DFT results

- Mg2Pt3Ta (#123): DFT-HSE06 enthalpy of formation -0.89 eV per atom